PBEsol predicts that Ca2PdInN [P4/mmm] has an elastic constant C33 of 162.8 GPa, an elastic constant C44 of 48.09 GPa, a ν_VRH of 0.278, a polycrystalline longitudinal sound velocity of 4.803 km/s, a polycrystalline transverse sound velocity of 2.664 km/s and a Debye temperature from elastic wave velocities of 329.3 K.
r2SCAN+rVV10 gives BiTeCl on MoTe2 (remark: unreliable, as it has next to no gap) an Eb of 12.07 meV Å⁻², an interlayer distance d of 3.528 Å and an interface dipole barrier of 0.066 eV.
r2SCAN + SOC predicts that holes in CaAlO(BO3) [Ccc2] (remark: The holes are so heavy that they may hop rather than move in bands, which the calculation assumes) has a S at carrier concentration 1e+18 cm⁻³ and T = 600 K of 822 uV/K, a S at carrier concentration 1e+19 cm⁻³ and T = 600 K of 623 uV/K, a S at carrier concentration 1e+20 cm⁻³ and T = 600 K of 425 uV/K and a S at carrier concentration 1e+21 cm⁻³ and T = 600 K of 232 uV/K.
r2SCAN+rVV10 gives Cu2FeGeTe4 [I-42m] a calculated band gap Eg of 0.13 eV.
r2SCAN gives the (001) surface plane of potassium sulfate (K2SO4) [Pnma] a surface ionisation energy of 5.37 eV.
r2SCAN+U gives AlMn2O6 [P-31m] a number of electrons in occupied 3d states per Mn atom of 4.8, a centroid of the occupied Mn 3d PDOS (EF = 0) of -4.38 eV, a number of electrons in occupied 3p states per Al atom of 0.6, a centroid of the occupied Al 3p PDOS (EF = 0) of -4.87 eV, a number of electrons in occupied 2p states per O atom of 4.9 and a centroid of the occupied O 2p PDOS (EF = 0) of -3.37 eV.
r2SCAN gives Pd2ScZn10 [Fmmm] a N_3d(EF) of Sc in states/(eV·Sc atom) of 1.57, a N_4d(EF) of Pd in states/(eV·Pd atom) of 0.26 and a N_3d(EF) of Zn in states/(eV·Zn atom) of 0.009.
r2SCAN predicts that Sr2CoO4 [I4/mmm] has a spectrally averaged (400–700 nm) volume-normalised absorption of a small nanosphere in water of 27.4 μm² per μm³.
r2SCAN predicts that LiO12Pu3Rb4 [Fmm2] has a calculated band gap Eg of 0.59 eV.
r2SCAN with HSE06 band edges gives a thorium interstitial (Th_{i}) in thorium nitride fluoride (ThNF) [R-3m] (remark: further charges may be stable) a transition level ε(1+/0) measured from the VBM of 2.42 eV and a donor ionization energy (1+/0) of 0.87 eV.
HSE06 gives BaO3Tc [Pm-3m] a Heyd–Scuseria–Ernzerhof (HSE06) bulk modulus B of 187 GPa, a HSE06 shear modulus G of 109 GPa and an E (HSE06) of 274 GPa.
r2SCAN gives InNi2Ti2 [P4_2/mnm] a bulk modulus of 151 GPa.